Computed values

## monoclinic Sb4Se3S3 in P2_1/m, monoclinic, neutral missing Se atom, Wyckoff 2e, x = 0.44, y = 0.25, z = 0.37, selenium-rich growth conditions
r2SCAN+rVV10 results
unrelaxed E_form: 2.03 eV
change in net magnetic moment: 0.0 μ_B

## tetragonal CdZnSe2 in P-4m2, tetragonal, neutral missing Se atom, Se-rich conditions
r2SCAN+rVV10 results
unrelaxed E_form: 4.17 eV
change in net magnetic moment: 0.0 μ_B

## trigonal Ca2MgO3 in P-3m1, trigonal, neutral missing Mg atom, Mg-rich conditions
r2SCAN results
unrelaxed E_form: 10.24 eV

## SrPdF4 in I4/mcm, neutral Pd vacancy, Pd-rich
r2SCAN results
unrelaxed E_form: 4.63 eV

## orthorhombic LaAgAl in Pnma, orthorhombic, neutral missing Al atom, Al-rich conditions
r2SCAN results
unrelaxed E_form: 1.45 eV
change in net magnetic moment: 0.0 μ_B

## cubic Y3Ni6Al2 in Im-3m, cubic, neutral missing Y atom, Y-rich conditions
r2SCAN results
unrelaxed E_form: 3.49 eV

## monoclinic Be2Ge2As3P in C2, monoclinic, neutral missing P atom, P-rich conditions
r2SCAN results
unrelaxed E_form: 3.46 eV
change in net magnetic moment: 1 μ_B

## GaAl3O6 in P-1, neutral Al vacancy, site 2i at 0.2 0.7 0.18, Al-rich
r2SCAN results
unrelaxed E_form: 13.32 eV
change in net magnetic moment: 3 μ_B

## tetragonal La4Si2O7Se3 in I4_1/amd, tetragonal, neutral missing La atom, 16h site at (0, 0.01, 0.33), La-rich conditions
r2SCAN results
unrelaxed E_form: 10.92 eV

## CuAu-ordered GaAlAs2 in P-4m2, tetragonal, neutral missing Al atom, Al-rich conditions
r2SCAN results
unrelaxed E_form: 4.49 eV

## monoclinic Pb3Pa2Se8 in C2/m, monoclinic, neutral missing Pb atom, Wyckoff position 2a at (0, 0, 0), Pb-rich limit
r2SCAN+rVV10 results
unrelaxed E_form: 2.31 eV
change in net magnetic moment: 0.0 μ_B

## MgZn2O3 in Cc, neutral O vacancy, site 4a at 0.37 0.08 0.13, O-rich
r2SCAN results
unrelaxed E_form: 4.88 eV
change in net magnetic moment: 0.0 μ_B